Simulation summary

DFT-HSE06 run on HfCrRuAl (space group F-43m), (110) surface, 19.8 Å film (remark: doubtful) finished: largest atomic spin magnetic moment = 3.712 μ_B
DFT-r2SCAN run on tetragonal calcium cobalt tin germanide (CaCo₄Sn₄Ge₂) (space group I-42m) (remark: metallic, and in good metals electrons carry most of the heat) finished: Pugh's ratio B/G = 1.91, longitudinal sound velocity v_L = 5.01 km s⁻¹, shear sound velocity = 2.78 km s⁻¹, average sound velocity = 3.10 km s⁻¹, Θ_D = 356 K, minimum lattice contribution to the thermal conductivity = 0.88 W/m-K
DFT-r2SCAN run on CaCuN (space group P4/mmm) finished: occupation n_3d per Cu atom = 9.5, centre of gravity of the occupied Cu 3d states with respect to the Fermi energy = -3.55 eV, occupation n_2p per N atom = 4.8, centre of gravity of the occupied N 2p states with respect to the Fermi energy = -3.26 eV
DFT (LDA) run on Nb2WMoCo8 (space group P3m1) finished: near-Fermi-level density of states (DOS, window half-width ≈ 0.4 eV) = 1.534 states/eV per atom
DFT-r2SCAN run on Tl2Pt2O7 (space group Fd-3m) finished: occupation n_6s per Tl atom = 0.9, normalized first moment of the occupied Tl 6s projected density of states about the VBM = -5.50 eV, occupation n_6p per Tl atom = 0.7, normalized first moment of the occupied Tl 6p projected density of states about the VBM = -3.71 eV, occupation n_5d per Pt atom = 7.6, normalized first moment of the occupied Pt 5d projected density of states about the VBM = -3.77 eV
DFT-HSE06 run on MgMo₀.₅Cr₀.₅O₄ (space group C2/m), chemically disordered alloy finished: calculated E_g = 3.95 eV
DFT-HSE06 run on tetragonal zirconium tantalum vanadium germanide (ZrTaV₂Ge₂) (space group P4mm) finished: near-Fermi-level density of states (DOS, window half-width ≈ 0.4 eV) = 0.308 states/eV per atom
DFT-r2SCAN run on orthorhombic BaZn₂Si₂O₇ (space group Cmcm), O(1s) photoemission peak, reference: IrO2, in space group 136 finished: electron binding energy with the valence band edge E_v taken as zero = 529.13 eV, core-level shift (CLS) = -0.87 eV, core-level shift in the initial-state approximation = -3.39 eV, final-state screening contribution to the chemical shift = 2.52 eV